DFT results

Within PBE, Pb₄PtRh (space group Cmme, No. 67) is found to have a cell volume V (24 atoms) of 570.0 Å³ and a volume per atom of 23.75 Å³.
Within PET-OMat-S (machine-learned potential), MoCo6Ti5 (space group Cmmm) is found to have a unit cell volume (24 atoms) of 319.6 Å³.
Within PBE, ZrHf₃N₄ (space group P6̄m2, No. 187) is found to have a conventional cell volume (8 atoms) of 95.04 Å³ and a volume per atom of 11.88 Å³.
Bi₄Au₂Ra (space group P4₂/mnm, No. 136) was studied in r²SCAN+rVV10, where its unit cell volume equals 418.7 Å³, its number of formula units Z equals 2 and its volume per atom equals 29.91 Å³.
PtAl4Si (space group R-3m) was studied in PBEsol, where its volume of the conventional unit cell (hexagonal axes) equals 314.1 Å³ and its number of formula units Z equals 3.
Mg₆Th₄SrK₂P₆N₄S (space group I4/mmm, No. 139) was studied in r²SCAN+rVV10, where its cell volume V (48 atoms) equals 1029 Å³.
D03 AlV₃ was studied in PBE, where its unit cell volume equals 225.9 Å³, its number of formula units Z equals 4 and its volume per atom equals 14.12 Å³.
TmOBr (space group P4/nmm, No. 129) was studied in vdW-DF-cx, where its unit cell volume equals 116.2 Å³, its number of atoms in the cell equals 6 and its volume per atom equals 19.37 Å³.